crystal & symmetry & case & theory & remark & result \\
\hline
tetragonal Li$_{15}$MgCd$_{4}$ & P4/mmm & - & r²SCAN & - & states at the Fermi level 0.33 per eV per atom \\
tetragonal ScTaCoRu & P4mm & - & r²SCAN & - & nearest neighbours (Ta–Co) 2.65 Å; nearest neighbours (Ta–Ru) 2.68 Å; nearest neighbours (Sc–Co) 2.78 Å \\
orthorhombic Ba$_{2}$Ag$_{4}$Zn$_{3}$Ga & C222 & substitutional Li on the Ag site (site 1 of 3), 1 in 12 & GGA-PBEsol & - & substitution energy 0.16 eV \\
tetragonal MoPd$_{8}$ & I4/mmm & - & r²SCAN & metallic, and in good metals electrons carry most of the heat & bulk over shear modulus 2.89; longitudinal sound speed 4.99 km/s; transverse sound speed 2.43 km/s; mean sound speed 2.73 km/s; Debye temperature 330 K; minimum lattice thermal conductivity 0.91 W/(m K) \\
trigonal ZrMo$_{2}$CrN$_{4}$ & P3m1 & - & r²SCAN & - & volume 10.3 Å³/atom \\
orthorhombic Mn$_{4}$Fe$_{2}$Pb$_{3}$Ge$_{3}$ & Pmmm & 1 + 1 superlattice & r²SCAN & - & density of states within about 0.4 eV of the Fermi level 0.556 states/eV per atom; spin polarisation near the Fermi level 3.72 %; largest spin moment on one atom 2.829 μB \\
tetragonal HfNb$_{2}$Pd & P4mm & - & r²SCAN & - & plasma frequency 4.52 eV; rms Fermi velocity 4.28 ×10⁵ m/s; resistivity times mean free path 11.0 ×10⁻¹⁶ Ω m²; lowest plasma frequency 3.77 eV; highest plasma frequency 4.86 eV; resistivity times mean free path along best axis 9.51 ×10⁻¹⁶ Ω m² \\
Ni5Pt6P & Immm & - & r²SCAN & - & computed band gap with spin-orbit coupling 0.00 eV \\
tetragonal MnSnMoO$_{6}$ & P4$_{2}$nm & - & r2SCAN+U shifted to the HSE06 gap & - & refractive index at long wavelengths 2.51; electronic permittivity 6.28; refractive index at 589 nm 2.99; birefringence at long wavelengths 0.022; birefringence at 589 nm 0.108; onset of direct absorption at 1 per μm 1.81 eV \\
C-type dysprosium oxide & - & substitutional Si on the Dy site, site 24d at 0.28 0 0.25 & r2SCAN with HSE06 band edges & - & unpaired electrons outside 4f shells (charge +1) 0.00; unpaired electrons outside 4f shells (charge 0) 1 \\
monoclinic Sr$_{2}$NdPaS$_{6}$ & P2$_{1}$/c & - & HSE & 4f levels left out & computed band gap 3.16 eV \\
tetragonal Ni$_{3}$Pt$_{4}$Sn (001) & I4/mmm & half a plane of NiSn termination above 2 Pt & r²SCAN & - & work function 4.46 eV \\
margarosanite (Ca$_{2}$PbSi$_{3}$O$_{9}$) & - & - & r²SCAN & - & isochoric specific heat at 298 K 0.499 J/(g K) \\
orthorhombic TlGdZnS$_{3}$ & Cmcm & - & r2SCAN+rVV10 & - & largest spin moment within a sphere 6.96 μB; best other order less best altermagnet -1.6 meV per magnetic atom \\
WZ indium phosphide & - & P vacancy & r2SCAN+rVV10 with HSE06 band edges & further charges may be stable & zero phonon line (hole capture at charge -1) 0.87 eV; relaxation energy (hole capture at charge -1) 0.32 eV; mean phonon energy (hole capture at charge -1) 16 meV; lower bound on the Huang Rhys factor (hole capture at charge -1) 20.0; classical barrier to nonradiative capture (hole capture at charge -1) 0.23 eV; emission peak if radiative (hole capture at charge -1) 0.54 eV \\
orthorhombic TiWB$_{2}$ & Pmc2$_{1}$ & - & r²SCAN & - & volume 10.2 Å³/atom \\
kovdorskite (Mg$_{2}$(PO$_{4}$)(OH)·3H$_{2}$O) & - & - & r²SCAN & - & elastic constant (C46) 1.5 GPa \\
orthorhombic CsPbI$_{2}$Br & Pnma & - & HSE06, corrected for spin-orbit coupling & - & computed least direct gap 1.33 eV \\
rhombohedral BaSrAsBr & R3m & - & r2SCAN+D3(BJ)-ATM & - & static dielectric constant 12.0 \\
Mg14ZnCoO16 & P4/mmm & - & r2SCAN+U & - & rms displacement at 298 K (O, c) 0.064 Å; rms displacement at 298 K (O, perpendicular to c) 0.064 Å \\
monoclinic Ti$_{17}$O$_{24}$N$_{6}$ & C2 & - & r2SCAN+U & - & mean Bader basin volume (Ti) 7.3 Å³; mean Bader basin volume (O) 13.7 Å³; mean Bader basin volume (N) 15.4 Å³ \\
Li2BeSiTe4 & I-4 & at 300 K & r2SCAN+rVV10 & - & frequency below which heat is carried (50%) 33 cm-1; frequency below which heat is carried (90%) 85 cm-1 \\
Sr2InGaO5 & Cmc21 & - & r²SCAN & - & largest shear thickness coupling k2 4.3 %; largest clamped film e31f 0.69 C/m²; largest harvesting figure 3.9 GPa \\
tetragonal Ta$_{2}$CrFe & P4$_{2}$/mmc & - & MACE-MPA-0 (machine-learned potential) & - & volume 14.6 Å³/atom \\
trigonal Zn$_{4}$STe$_{3}$ & P3m1 & - & GGA-PBEsol & - & lowest optical phonon at the zone centre (negative if imaginary) 33.82 cm⁻¹ \\
tetragonal LiPdH$_{2}$ & I4$_{1}$/amd & - & isotropic Eliashberg theory in PBEsol & - & superconducting temperature by isotropic Eliashberg theory 0.8 K \\
RbMnRuAs2 & I-4m2 & - & r²SCAN & - & quadrupole coupling size (Mn) 35.6 MHz; highest NQR line (Mn) 10.7 MHz; field gradient Vzz (Ru) -1.96 ×10²¹ V/m²; field gradient's asymmetry (Ru) 0.00; quadrupole coupling size (Ru) 21.8 MHz; highest NQR line (Ru) 6.53 MHz \\
hexagonal Ca$_{10}$V$_{6}$O$_{25}$ & P-6 & - & r²SCAN & - & largest Pockels coefficient 2.26 pm/V; largest n3r 14.0 pm/V; largest n3r over the permittivity along the field 1.22 pm/V \\
orthorhombic TaOF$_{3}$ (tantalum oxytrifluoride) & Cmcm & - & r2SCAN+rVV10 & - & energy above hull 0.0 meV/atom; cohesive energy 6.21 eV/atom; density 6.60 g/cm³; formation energy with spin-orbit coupling -3.439 eV/atom \\
bcc SF6 & Im-3m & at 8 GPa & HSE06+D3 & without LO-TO splitting & highest zone-center phonon 932 cm-1 \\
rhombohedral RbDyO$_{2}$ & R-3m & - & r²SCAN & - & formation energy -2.98 eV/atom \\
monoclinic Ba$_{2}$AlAmO$_{5}$ & P2$_{1}$ & - & r²SCAN & - & sizes of spin moments (with spin-orbit coupling, Am) 5.09 μB; net spin moment (with spin-orbit coupling) 5.85 μB per formula unit \\